First-principles data

With r²SCAN+rVV10, we obtain for LaAlSe3 (C2/m) an electron density-of-states effective mass of 0.67 mₑ, a Nc at 300 K of 1.4e+19 per cm³, an energy offset of the second conduction band from the first of 0.61 eV, a hole eff. mass of 0.73 mₑ, a hole density-of-states effective mass of 0.73 mₑ and an effective density of states at the valence band edge at 300 K of 1.6e+19 per cm³.

With r²SCAN, we obtain for CaIn2S4 (Cccm) an electron density-of-states effective mass of 0.69 mₑ, a Nc at 300 K of 1.4e+19 per cm³, an energy offset of the second conduction band from the first of 0.75 eV, a hole eff. mass of 0.88 mₑ, a hole density-of-states effective mass of 1.7 mₑ and an effective density of states at the valence band edge at 300 K of 5.5e+19 per cm³.

With r²SCAN, we obtain for PuNbO6 (R-3) an electron density-of-states effective mass of 2.6 mₑ, a Nc at 300 K of 1.1e+20 per cm³, a splitting between the lowest CB and the next like-spin CB of 0.00 eV, a hole eff. mass of 2.0 mₑ, a hole density-of-states effective mass of 7.0 mₑ and an effective density of states at the valence band edge at 300 K of 4.6e+20 per cm³.

With r²SCAN, we obtain for RbAcGeO4 (P21/m) an electron density-of-states effective mass of 0.43 mₑ, a Nc at 300 K of 7e+18 per cm³, an energy offset of the second conduction band from the first of 1.85 eV, a hole eff. mass of 2.5 mₑ, a hole density-of-states effective mass of 4.9 mₑ and an effective density of states at the valence band edge at 300 K of 2.8e+20 per cm³.

Calculations on PbClF (Pnma) with r²SCAN yield an electron density-of-states effective mass of 1.4 mₑ, a Nc at 300 K of 4.4e+19 per cm³, an energy offset of the second conduction band from the first of 0.00 eV, a hole eff. mass of 1.3 mₑ, a hole density-of-states effective mass of 2.0 mₑ and an effective density of states at the valence band edge at 300 K of 7.3e+19 per cm³.

With r²SCAN, we obtain for LiAg4F7 (P1) an electron density-of-states effective mass of 13 mₑ, a Nc at 300 K of 1.2e+21 per cm³, a splitting between the lowest CB and the next like-spin CB of 0.08 eV, a hole eff. mass of 22 mₑ, a hole density-of-states effective mass of 16 mₑ and an effective density of states at the valence band edge at 300 K of 1.7e+21 per cm³.

Calculations on C12H10O4S2 (P-1) with r²SCAN+rVV10 yield an electron density-of-states effective mass of 3.7 mₑ, a Nc at 300 K of 1.8e+20 per cm³, an energy offset of the second conduction band from the first of 1.14 eV, a hole eff. mass of 7.2 mₑ, a hole density-of-states effective mass of 6.6 mₑ and an effective density of states at the valence band edge at 300 K of 4.2e+20 per cm³.

Calculations on tetragonal PbTiO3 (P4mm) with r²SCAN yield an electron density-of-states effective mass of 3.3 mₑ, a Nc at 300 K of 1.5e+20 per cm³, an energy offset of the second conduction band from the first of 1.01 eV, a hole eff. mass of 0.57 mₑ, a hole density-of-states effective mass of 0.97 mₑ and an effective density of states at the valence band edge at 300 K of 2.4e+19 per cm³.

Calculations on Rb3CePu2Se6 (C2/m) with r²SCAN+rVV10 yield an electron density-of-states effective mass of 9.5 mₑ, a Nc at 300 K of 7.4e+20 per cm³, a splitting between the lowest CB and the next like-spin CB of 0.01 eV, an energy of the opposite-spin conduction band minimum above the CBM of 0.97 eV, a hole density-of-states effective mass of 17 mₑ and an effective density of states at the valence band edge at 300 K of 1.8e+21 per cm³.

Calculations on CsAlF4·2H2O (C2/c) with r²SCAN yield an electron density-of-states effective mass of 0.51 mₑ, a Nc at 300 K of 9.1e+18 per cm³, an energy offset of the second conduction band from the first of 1.68 eV, a hole eff. mass of 16 mₑ, a hole density-of-states effective mass of 13 mₑ and an effective density of states at the valence band edge at 300 K of 1.1e+21 per cm³.

Calculations on Fr2NaCrH6 (P-3m1) with r²SCAN yield an electron density-of-states effective mass of 1.8 mₑ, a Nc at 300 K of 5.8e+19 per cm³, a splitting between the lowest CB and the next like-spin CB of 0.24 eV, a hole density-of-states effective mass of 28 mₑ, an effective density of states at the valence band edge at 300 K of 3.6e+21 per cm³ and a spacing between the uppermost valence band and the next one of like spin of 0.00 eV.

With r²SCAN+U, we obtain for LaCoAsO6 (C2) an electron density-of-states effective mass of 7.0 mₑ, a Nc at 300 K of 4.6e+20 per cm³, a splitting between the lowest CB and the next like-spin CB of 0.75 eV, an energy of the opposite-spin conduction band minimum above the CBM of 0.22 eV, a hole eff. mass of 2.9 mₑ and a hole density-of-states effective mass of 1.7 mₑ.

Calculations on RbGaH2 (Pnma) with r²SCAN yield an electron density-of-states effective mass of 0.73 mₑ, a Nc at 300 K of 1.6e+19 per cm³, an energy offset of the second conduction band from the first of 0.00 eV, a hole eff. mass of 0.28 mₑ, a hole density-of-states effective mass of 1.2 mₑ and an effective density of states at the valence band edge at 300 K of 3.4e+19 per cm³.

Calculations on Rb2Cd2SeS2 (C2/m) with r²SCAN+rVV10 yield an electron density-of-states effective mass of 0.27 mₑ, a Nc at 300 K of 3.5e+18 per cm³, an energy offset of the second conduction band from the first of 1.76 eV, a hole eff. mass of 1.2 mₑ, a hole density-of-states effective mass of 3.2 mₑ and an effective density of states at the valence band edge at 300 K of 1.5e+20 per cm³.

Calculations on BaNiN3 (C2/m) with r²SCAN yield an electron density-of-states effective mass of 7.2 mₑ, a Nc at 300 K of 4.8e+20 per cm³, an energy offset of the second conduction band from the first of 0.36 eV, a hole eff. mass of 8.1 mₑ, a hole density-of-states effective mass of 18 mₑ and an effective density of states at the valence band edge at 300 K of 2e+21 per cm³.

Calculations on Na3Ag5Br8 (R-3m) with r²SCAN+rVV10 yield an electron density-of-states effective mass of 0.26 mₑ, a Nc at 300 K of 3.4e+18 per cm³, an energy offset of the second conduction band from the first of 1.12 eV, a hole eff. mass of 0.70 mₑ, a hole density-of-states effective mass of 2.5 mₑ and an effective density of states at the valence band edge at 300 K of 9.9e+19 per cm³.